DFT results

According to r2SCAN meta-GGA, a (0001)-oriented GaZnLa surface in P63/mmc, #194 (outermost layer a half-occupied layer of La, subsurface ZnGa) has an out-of-plane displacement of outer lanthanum atoms (positive away from the slab centre) of -0.34 Å. According to r2SCAN+U, a (10-1)-oriented TaFeSr2O6 surface in P21/c, #14 (outermost layer a half-occupied layer of O, subsurface a half-occupied layer of O and O) has an out-of-plane displacement of outer oxygen atoms (positive away from the slab centre) of -0.16 Å. At the r2SCAN+rVV10 level, a (110)-oriented Bi2ZnBa2 surface in Ibam, #72 (outermost layer Ba, subsurface Bi) shows an out-of-plane displacement of outer barium atoms (positive away from the slab centre) of -0.19 Å. According to r2SCAN meta-GGA, a (10-10)-oriented AlNiHo surface in P-62m, #189 (outermost layer Ho, subsurface Ni) has an out-of-plane displacement of outer holmium atoms (positive away from the slab centre) of -0.18 Å. According to r2SCAN meta-GGA, a (01-12)-oriented Cs3B12H12Br surface in R-3m, #166 (outermost layer a half-occupied layer of Cs, subsurface 2 H) has an out-of-plane displacement of outer cesium atoms (positive away from the slab centre) of -0.34 Å. According to r2SCAN meta-GGA, the (10-10) surface of YbCuPb in P63/mmc (ending in half a plane of Yb over CuPb) has an out-of-plane displacement of outer ytterbium atoms (positive away from the slab centre) of -0.50 Å. At the r2SCAN+rVV10 level, a (011)-oriented Y2Se2S surface in Immm, #71 (outermost layer Se, subsurface Y) shows an out-of-plane displacement of outer selenium atoms (positive away from the slab centre) of -0.01 Å. According to r2SCAN meta-GGA, a (100)-oriented sodium disulfate surface in P-1, #2 (outermost layer a half-occupied layer of O, subsurface a half-occupied layer of O and O) has an out-of-plane displacement of outer oxygen atoms (positive away from the slab centre) of 0.06 Å.